Simulation summary

1. Al4Rh2O9 (P-3c1): HSE06 average volume per atom 9.1 Å^3/atom
2. ZrW$_2$(110) [Fd$\bar{3}$m]/RbHgF$_3$(110) [Pm$\bar{3}$m]: r2SCAN+rVV10 (remark: this method failed a lab check: work of separation) ideal work of separation 3.74 J/m^2
3. In3Ga2As4Bi (R3m): r²SCAN ρ 5.891 g/cm3, average nearest-neighbour interatomic distance 2.568 angstrom, a-axis lattice constant 4.273 angstrom, unit-cell edge length c 53.08 angstrom, average Bi-site bond length (4 nearest neighbors) 2.833 angstrom
4. BaSr$_2$Pd$_9$ (R$\bar{3}$m, No. 166): r²SCAN absorptive part of the interband relative permittivity at 0.5 eV 47, absorptive part of the interband relative permittivity at 0.75 eV 32, absorptive part of the interband relative permittivity at 1 eV 33, absorptive part of the interband relative permittivity at 1.25 eV 29, absorptive part of the interband relative permittivity at 1.5 eV 23, absorptive part of the interband relative permittivity at 2 eV 20
5. SrMgGe(1 0 0) surface (Pnma, No. 62), Sr-terminated, with Mg beneath, from the bulk band edges: r²SCAN E$_{vac}$ − E$_{VBM}$ 1.85 eV
6. BaCaPdAl (R3m, No. 160): r2SCAN+rVV10 minimum palladium–aluminum bond distance d$_{min}$ 2.50 angstrom, minimum calcium–palladium bond distance d$_{min}$ 3.13 angstrom, minimum barium–aluminum bond distance d$_{min}$ 3.47 angstrom
7. Sc3FeIn (Pm-3m): r²SCAN N(E) within ~0.2 eV of E$_F$ 0.807 states/eV per atom, G$_H$ 26.10 GPa, E$_{VRH}$ 69.58 GPa, second-order elastic constant C$_{11}$ 99.54 GPa, second-order elastic constant C$_{12}$ 54.59 GPa, second-order elastic constant C$_{44}$ 28.83 GPa
8. Ru$_2$HfSn (P4/mmm, No. 123): r²SCAN minimum ruthenium–hafnium bond distance d$_{min}$ 2.77 angstrom, minimum ruthenium–tin bond distance d$_{min}$ 2.77 angstrom
9. CrMo$_4$ (R$\bar{3}$m, No. 166): PET-OMat-S (machine-learned potential) second-order elastic constant C$_{44}$ 118.1 GPa, Poisson's ratio (Voigt–Reuss–Hill average) 0.309, longitudinal wave velocity of the polycrystalline aggregate 6.271 km/s, isotropic aggregate V$_S$ 3.297 km/s, θ$_D$ from elastic constants 445.1 K
10. ZnTa$_2$N$_4$(1 0 0) surface (Fd$\bar{3}$m, No. 227), terminated by half a layer of Zn, with 2 N beneath: r²SCAN γ$_{surf}$ 1.42 J/m^2
11. Ca6CuSb2 (P-62m): r2SCAN+rVV10 V$_{zz}$ at the Cu nucleus 4.33 ×10²¹ V/m², asymmetry parameter η of the Cu EFG tensor 0.00, unsigned quadrupole coupling constant (QCC) of Cu 23.0 MHz, highest-frequency Cu NQR line 11.5 MHz, V$_{zz}$ at the Sb nucleus 0.01 ×10²¹ V/m²
12. P$_2$S$_7$ (P$\bar{1}$, No. 2), free holes: HSE06 with spin–orbit coupling thermopower S with 1e+18 carriers/cm³ at 600 K 695 uV/K, thermopower S with 1e+19 carriers/cm³ at 600 K 497 uV/K, thermopower S with 1e+20 carriers/cm³ at 600 K 300 uV/K, thermopower S with 1e+21 carriers/cm³ at 600 K 116 uV/K